Computed values

Within r2SCAN meta-GGA, PaNiBN [P4/nmm] is found to have a nearest-neighbour B–N distance of 1.52 Å, a nearest-neighbour Ni–B distance of 2.12 Å and a nearest-neighbour Pa–N distance of 2.37 Å. Ta at the Hf position (Ta<sub>Hf</sub>) in HfTe<sub>3</sub> [P2<sub>1</sub>/m] (1 in 8) was studied in vdW-DF3-opt1 (remark: doubtful: it includes the strain energy of another functional's geometry), where its ΔE<sub>sub</sub> equals 1.44 eV. Ca2Pt3Al9 [Cmcm] was studied in r2SCAN meta-GGA, where its calcium electric field gradient (V<sub>zz</sub>) equals -0.13 ×10²¹ V/m², its electric field gradient asymmetry η at the calcium nucleus equals 0.95, its absolute value of eQV_zz/h at the calcium nucleus equals 0.128 MHz and its highest NQR transition frequency for Ca equals 0.025 MHz. NbGe [Immm] was studied in DFT (PBEsol), where its density of electronic states g(E) within roughly 0.2 eV on either side of the Fermi level equals 0.313 states/eV per atom and its average Fermi velocity equals 3.147 10⁵ m/s. The Na-Ga pair (Na<sub>i</sub>–Ga<sub>Si</sub>) in α-quartz SiO<sub>2</sub> [P3<sub>2</sub>21] was studied in HSE06 hybrid DFT, where its pairing energy (E<sub>F</sub> at the VBM, isolated defects minus complex) equals 0.22 eV, its pairing energy (E<sub>F</sub> at midgap, isolated defects minus complex) equals 1.24 eV and its pairing energy (neutral defects, isolated defects minus complex) equals 7.25 eV. Within PET-MAD-S 1.6 (machine-learned potential), AlInBP<sub>3</sub> [Cm] is found to have a G<sub>VRH</sub> of 56.89 GPa, an E<sub>Hill</sub> of 141.5 GPa, a polycrystalline Poisson's ratio ν (Hill average) of 0.243, an empirical-model Hv of 8.591 GPa, an aggregate compressional wave velocity V<sub>P</sub> of 6.782 km s⁻¹ and an isotropic aggregate V<sub>S</sub> of 3.950 km s⁻¹. Within r2SCAN meta-GGA, Mn2CrSe3S [Cm] (at 300 K) is found to have an ω at 50% κ<sub>ph</sub> accumulation of 54 1/cm and an ω at 90% κ<sub>ph</sub> accumulation of 121 1/cm. Within r2SCAN meta-GGA, PbLi<sub>3</sub>KO<sub>4</sub> [P-1] is found to have an effective mass m<sub>n</sub>* for electrons 21° away from [1−10] of 0.48 m0, an effective mass m<sub>n</sub>* for electrons 17° away from [01−1] of 0.57 m0 and an effective mass m<sub>n</sub>* for electrons 14° away from [111] of 0.61 m0.